DFT results

When La6Al3ZnCd2 (space group Cmmm) is calculated with r²SCAN, the unit cell volume (Z = 2) is 682.3 Å³.